Computed values

MnFe14Ga (space group Cmmm) by DFT-r2SCAN -> rigidity modulus 53 GPa
SrRh6SiBi3 (space group P-6m2) by DFT-r2SCAN -> rigidity modulus 57.3 GPa, Young modulus 151 GPa, Poisson coefficient 0.32, mass per unit volume 11.1 g/cc, bulk modulus (K) 140 GPa, universal anisotropy factor AU 0.13
CaSeO4 (space group I41/amd) by DFT-r2SCAN -> rigidity modulus 32.5 GPa, Young modulus 85.4 GPa, Poisson coefficient 0.31, mass per unit volume 3.69 g/cc, bulk modulus (K) 74.0 GPa, universal anisotropy factor AU 3.7 [observed: CaSeO4 (tetragonal, I41/a): density = 3.93 g/cm³]
C20H34N4O18U2 (space group P-1) by r2SCAN+rVV10 -> rigidity modulus 7.4 GPa, Young modulus 19.6 GPa, Poisson coefficient 0.32, mass per unit volume 2.58 g/cc, bulk modulus (K) 17.4 GPa, universal anisotropy factor AU 2.0
ZnIn2GeN4 (space group Pc) by DFT-r2SCAN -> rigidity modulus 74 GPa, Young modulus 193 GPa
Co3VSe4 (space group R3m) by DFT-r2SCAN -> rigidity modulus 22.7 GPa, Young modulus 56.7 GPa, Poisson coefficient 0.25, mass per unit volume 5.41 g/cc, bulk modulus (K) 37.7 GPa, universal anisotropy factor AU 0.06
RaNi2P4 (space group Immm) by DFT-r2SCAN -> rigidity modulus 60 GPa, Young modulus 151 GPa
ScTaMn4 (space group R3m) by DFT-r2SCAN -> rigidity modulus 88 GPa
Ca2NiC2 (space group C2/c) by DFT-r2SCAN -> rigidity modulus 24 GPa, Young modulus 64 GPa
Ti3Pd4Sb4 (space group I-42m) by DFT-r2SCAN -> rigidity modulus 40.2 GPa, Young modulus 108 GPa, Poisson coefficient 0.35, mass per unit volume 7.55 g/cc, bulk modulus (K) 117 GPa, universal anisotropy factor AU 0.49
PdPt7Bi2As2 (space group I4/mmm) by DFT-r2SCAN -> rigidity modulus 43.4 GPa, Young modulus 118 GPa, Poisson coefficient 0.36, mass per unit volume 14.4 g/cc, bulk modulus (K) 142 GPa, universal anisotropy factor AU 0.84
LaY2Ru (space group Cmcm) by DFT-r2SCAN -> rigidity modulus 19.1 GPa, Young modulus 50.1 GPa, Poisson coefficient 0.31, mass per unit volume 6.04 g/cc, bulk modulus (K) 42.4 GPa, universal anisotropy factor AU 0.63